Simulation summary

formula; space group; system; functional; remark; result
AuLiBa2As2; P-6m2; -2% biaxial strain in the (10-10) plane; PET-OMat-S (machine-learned potential); -; minimum optical phonon frequency ω_min at the Γ point (imaginary modes negative) 59.46 cm⁻¹
Bi4Pd3Zr3; I-43d; -; r²SCAN shifted to the HSE06 gap; -; "long-wavelength refractive index 5.70; ε_∞ 32.5; index of refraction at 589 nm 4.84; threshold energy for direct absorption of 1 per micrometer 1.01 eV; theoretical optical absorption onset relative to E_g 0.24 eV; threshold energy for direct absorption of 10 per micrometer 1.13 eV"
amorphous Zr0.58La0.3Si0.12Ox; -; -; r²SCAN+rVV10; a learned potential made the glass; "specific heat capacity in the harmonic approximation at 100 K 0.179 J g⁻¹ K⁻¹; specific heat capacity in the harmonic approximation at 150 K 0.270 J g⁻¹ K⁻¹; specific heat capacity in the harmonic approximation at 200 K 0.339 J g⁻¹ K⁻¹; specific heat capacity in the harmonic approximation at 250 K 0.389 J g⁻¹ K⁻¹; specific heat capacity in the harmonic approximation at room temperature 0.425 J g⁻¹ K⁻¹; specific heat capacity in the harmonic approximation at 400 K 0.472 J g⁻¹ K⁻¹"
Mn4Tb2Ba2O11; Ibam; -; r²SCAN+U; -; "minimum manganese–oxygen bond distance d_min 1.89 Å; minimum terbium–oxygen bond distance d_min 2.32 Å; minimum barium–oxygen bond distance d_min 2.77 Å"
Cr3V; Fm-3m; -; r²SCAN; -; "theoretical density 7.380 g/cm^3; average nearest-neighbor distance 2.473 Å; unit cell dimension a 5.711 Å; average distance from V to its 8 nearest neighbors 2.473 Å; average distance from Cr to its 8 nearest neighbors 2.473 Å"
C12H19O4P; P21; -; r²SCAN+rVV10; -; "electron DOS mass m_de 4.9 m₀; effective density of states in the conduction band at room temperature 2.8e+20 cm⁻³; energy distance from the lowest conduction band to the next 0.06 eV; effective mass of holes 35 m₀; m_dh* 14 m₀; effective valence band density of states (300 K) 1.4e+21 cm⁻³"
Zn3Cu2Pd; P4/mmm; -; r²SCAN; -; "width of the energy range where the principal components of Re ε differ in sign 0.00 eV; interband ε_2 averaged over 800–2500 nm 26"
PbCs2F4; I4/mmm; -; r²SCAN; -; "Cs 5p orbital occupancy per atom 5.9; cesium 5p band centre (filled states only, valence band top at zero) -7.67 eV; Pb 6s orbital occupancy per atom 1.9; lead 6s band centre (filled states only, valence band top at zero) -5.40 eV; Pb 6p orbital occupancy per atom 0.7; lead 6p band centre (filled states only, valence band top at zero) -4.39 eV"
In6TiHfSc4; I4/mmm; +2.25% biaxial strain in the (001) plane; PET-OMat-S (machine-learned potential); -; minimum optical phonon frequency ω_min at the Γ point (imaginary modes negative) 62.58 cm⁻¹
Os2RbO6 beta-pyrochlore; -; -; LDA; -; spin-fluctuation repulsion parameter μₛ 0.18
BaSn2O3; C2/c; +1.5% shear strain between [001] and [010]; r²SCAN; without LO-TO splitting; highest-frequency Γ mode without LO–TO splitting 636 cm⁻¹
Zr6BCl14; Cmce; -; r²SCAN; -; bulk modulus K 24 GPa
1L-SnS2/NiSi2 (111); -; -; r²SCAN+rVV10; -; "W_ad (unrelaxed) 0.545 J m⁻²; height of the monolayer above the substrate surface 2.49 Å; contact work function 4.73 eV"
MnBaN3; Cmcm; -; HSE; -; electronic density of states near the Fermi level (within about 0.2 eV) 0.252 states/eV per atom
BaMgZnV2O8; Iba2; -; r²SCAN; -; bulk modulus K 96 GPa
AuNiCaSi2; I-4m2; -; r²SCAN; -; "magnitude of the Ni quadrupole coupling constant 0.681 MHz; Ni NQR frequency ν_NQR (highest line) 0.341 MHz"